- orthorhombic SrPdZn2 [Cmcm, No. 63]: r²SCAN unit cell volume (16 atoms) 344.8 Å³
- orthorhombic CsB3O5 [P212121, No. 19]: PBE0 unit cell volume 504.7 Å³, number of formula units Z 4, volume per atom 14.02 Å³
- monoclinic GeSb2Se5 [C2/m, No. 12]: r²SCAN+rVV10 unit cell volume 913.6 Å³, number of formula units Z 4, volume per atom 28.55 Å³
- monoclinic Pb5CdSn2Te8 [Cm, No. 8]: PET-OMat-S (machine-learned potential) unit cell volume 1088 Å³, number of formula units Z 2